DFT-r2SCAN run on PtPd3Ca4 [P4/mmm] finished: volume of the unit cell (8 atoms) = 170.3 Å³, volume per atom = 21.29 Å³
DFT-r2SCAN run on InNi2Sc [P63/mmc] finished: volume of the unit cell (Z = 2) = 126.6 Å³
SOGGA run on RuDyAsO [P4/nmm] finished: volume of the unit cell = 125.8 Å³, number of formula units Z = 2
DFT-r2SCAN run on Y3RhPt2GaSn2 [Amm2] finished: volume of the unit cell (18 atoms) = 372.4 Å³
DFT-PBEsol run on Ga3Al4N5As2 [R3m] finished: volume of the unit cell (hexagonal axes) = 562.6 Å³, number of atoms in the cell = 42
DFT-r2SCAN run on In3Mg5K2 [I4/mmm] finished: volume of the unit cell = 579.2 Å³, number of atoms in the cell = 20, volume per atom = 28.96 Å³
LAK run on AlCuNi2 [P4/mmm] finished: volume of the unit cell = 46.80 Å³, number of formula units Z = 1
DFT-PBEsol run on Mg4Pt4Ag2Ge5 [I-4] finished: volume of the unit cell (30 atoms) = 556.8 Å³
SevenNet-l3i5+D3(BJ) (machine-learned potential) run on matlockite-type BaFCl [P4/nmm] finished: volume of the unit cell = 141.4 Å³, number of atoms in the cell = 6
DFT-r2SCAN run on Ga2NiY2 [C2/m] finished: volume of the unit cell = 408.2 Å³, number of formula units Z = 4
DFT-PBEsol run on Ni4Nb2TaHfSi8 [I4mm] finished: volume of the unit cell = 439.2 Å³, number of atoms in the cell = 32, volume per atom = 13.73 Å³
PET-OMAD-S (machine-learned potential) run on Ga4P3N [P-43m] finished: volume of the unit cell = 140.8 Å³, number of formula units Z = 1
DFT-r2SCAN run on Sc3Ge [P42/n] finished: volume of the unit cell (Z = 8) = 701.4 Å³, volume per atom = 21.92 Å³
r2SCAN+rVV10 run on Cs2Ce2CrSe6 [C2/m] finished: volume of the unit cell = 733.0 Å³, number of formula units Z = 2
DFT-HSE06 run on Ag2CdSiTeSe3 [Cm] finished: volume of the unit cell (16 atoms) = 436.6 Å³, volume per atom = 27.29 Å³
PET-OMat-S (machine-learned potential) run on GaIn2Sc3N6 [C2/m] finished: volume of the unit cell = 282.3 Å³, number of formula units Z = 2
r2SCAN+rVV10 run on Pt2Ba3Sb4 [C2/m] finished: volume of the unit cell = 540.0 Å³, number of formula units Z = 2
rev-vdW-DF2 run on orthorhombic Sb2Se3 [Pnma] finished: volume of the unit cell (Z = 4) = 547.2 Å³
DFT (LDA) run on ZnBiP [P3m1] finished: volume of the unit cell (Z = 1) = 61.78 Å³
AM05 run on GaRu2Cr [Fm-3m] finished: volume of the unit cell (Z = 4) = 205.6 Å³, volume per atom = 12.85 Å³
PET-OMat-S (machine-learned potential) run on TaTi5 [Amm2] finished: volume of the unit cell (12 atoms) = 210.2 Å³
r2SCAN+rVV10 run on InNaO2 [R-3m] finished: volume of the unit cell (hexagonal axes, Z = 3) = 146.6 Å³
SevenNet-0 (machine-learned potential) run on HfPdNi [I4mm] finished: volume of the unit cell (Z = 2) = 94.52 Å³
r2SCAN+rVV10 run on Cs2SCl5 [P4/mmm] finished: volume of the unit cell (Z = 2) = 521.9 Å³, volume per atom = 32.62 Å³